First-principles data

According to r²SCAN+rVV10, Cs2Li2PuS4 (C2/m) has a magnetization of 0.20 T.

At the r²SCAN level, Ca8Al3 (P-1) shows a magnetization of 0.017 T and a spin polarization ratio at the Fermi level of 35 %.

At the r²SCAN+U level, Tl3UCl7 (P1) shows a magnetization of 0.066 T.

According to r²SCAN, CoUS3 (Pnma) has a magnetization of 0.39 T and a spin polarization ratio at the Fermi level of 100 %.

According to r²SCAN, Fe3Ni12Ga (P4/mmm) has a magnetization of 1.14 T and a spin polarization ratio at the Fermi level of -44 %.

According to r²SCAN, Li4RhZrO6 (C2) has a magnetization of 0.10 T.

At the r²SCAN level, BaSrMgNbO6 (F-43m) shows a magnetization of 0.088 T and a spin polarization ratio at the Fermi level of -98 %.

At the r²SCAN level, NbFeNi2 (P4/mmm) shows a magnetization of 0.21 T and a spin polarization ratio at the Fermi level of -88 %.

At the r²SCAN+U level, K2InUBr6 (C2/m) shows a magnetization of 0.088 T.

At the r²SCAN+U level, Li2Ni3GaO8 (C2/m) shows a magnetization of 0.089 T.

At the r²SCAN level, Ru5Si3 (Cm) shows a magnetization of 0.020 T and a spin polarization ratio at the Fermi level of -6 %.

According to r²SCAN+rVV10, Y8AuAs3Te4 (R-3m) has a magnetization of 0.022 T and a spin polarization ratio at the Fermi level of -50 %.

At the r²SCAN level, U3Pt4 (R-3) shows a magnetization of 0.61 T and a spin polarization ratio at the Fermi level of 48 %.

According to r²SCAN, Rh2CrGe (Fm-3m) has a magnetization of 0.86 T and a spin polarization ratio at the Fermi level of 91 %.

According to r²SCAN+U, FeScIrO6 (P-31c) has a magnetization of 0.24 T.

According to r²SCAN+rVV10, C22H24CoN4O8 (P-1) has a magnetization of 0.064 T.

According to r²SCAN+rVV10, Cs4USe4 (I-42m) has a magnetization of 0.059 T.

According to r²SCAN+rVV10, La4ON2 (R-3m) has a magnetization of 0.067 T and a spin polarization ratio at the Fermi level of 25 %.

According to r²SCAN, Al2SbO6 (P42/mnm) has a magnetization of 0.12 T and a spin polarization ratio at the Fermi level of -78 %.

At the r²SCAN+rVV10 level, EuPtBr6 (C2/c) shows a magnetization of 0.36 T and a spin polarization ratio at the Fermi level of 75 %.

According to r²SCAN+U+rVV10, KYFeCl6 (C2) has a magnetization of 0.18 T.

At the r²SCAN level, Zr6RuIn2 (P-62m) shows a magnetization of 0.034 T and a spin polarization ratio at the Fermi level of 9 %.

At the r²SCAN level, Fe5B6 (Cmmm) shows a magnetization of 1.22 T and a spin polarization ratio at the Fermi level of -44 %.

At the r²SCAN level, BiCu3O6 (Cmmm) shows a magnetization of 0.42 T and a spin polarization ratio at the Fermi level of -96 %.